| compound | space group | functional | shear modulus [GPa] | Young's modulus [GPa] | Poisson ratio | density [g/cm³] | hydrostatic bulk modulus [GPa] | universal anisotropy index |
|---|---|---|---|---|---|---|---|---|
| cerium iridium boride CeIr₂B₂ | Fddd | r²SCAN | 57.5 | 157 | 0.37 | 12 | 194 | 1.8 |
| In₂Cu₂SeS₃ | C2 | r²SCAN | 26.2 | 70.0 | 0.33 | 5.02 | 70.3 | 1.0 |